DFT results

ScInN2 in Pmmn | r²SCAN | conventional cell volume: 96.63 Å³ | number of formula units Z: 2 | volume per atom: 12.08 Å³
Sc3PuB4O12 in C2, No. 5 | r²SCAN | conventional cell volume (Z = 2): 439.6 Å³
Mg2BaN2 in I4/mmm, No. 139 | r²SCAN | conventional cell volume: 158.0 Å³ | number of atoms in the cell: 10 | volume per atom: 15.80 Å³
InHg2LiSe2S2 in P-4, No. 81 | r²SCAN | conventional cell volume: 415.7 Å³ | number of formula units Z: 2
ZnGePAs in R3m, No. 160 | LDA | conventional cell volume (hexagonal axes, Z = 3): 246.9 Å³
Pb6Se3TeS2 in C2/m, No. 12 | PBEsol | conventional cell volume (24 atoms): 680.2 Å³
CdHg3SeTe3 in Pmm2, No. 25 | r2SCAN+SOC | conventional cell volume: 269.1 Å³ | number of formula units Z: 1 | volume per atom: 33.64 Å³
ScRuP in P-62m | r²SCAN | conventional cell volume (9 atoms): 134.0 Å³
CsNaO2 in C2/c | PBEsol | conventional cell volume: 322.8 Å³ | number of atoms in the cell: 16
SnGe in F-43m | RPBE | conventional cell volume: 248.4 Å³ | number of atoms in the cell: 8 | volume per atom: 31.05 Å³
La2O5C in Ama2, No. 40 | r²SCAN | conventional cell volume: 461.1 Å³ | number of formula units Z: 4
NaInO2 in R-3m | PET-OMat-S (machine-learned potential) | conventional cell volume (hexagonal axes, 12 atoms): 190.0 Å³
cubic BaSnO3 in Pm-3m | rigid-ion Morse (force field) | conventional cell volume (Z = 1): 70.20 Å³
AgZn6Al17O32 in P-42m | r²SCAN | conventional cell volume (56 atoms): 532.6 Å³
sudburyite (PdSb) | r²SCAN | conventional cell volume: 82.52 Å³ | number of formula units Z: 2 | volume per atom: 20.63 Å³
W2TaB in Cmcm, No. 63 | PBEsol | conventional cell volume: 214.6 Å³ | number of atoms in the cell: 16